First-principles data

compound, symmetry, functional, ε2^inter(0.5 eV), ε2^inter(0.75 eV), ε2^inter(1 eV), ε2^inter(1.25 eV), ε2^inter(1.5 eV), ε2^inter(2 eV)
Ba2Au5Ga3 intermetallic, P-4m2, r2SCAN, 47, 43, 38, 32, 32, 15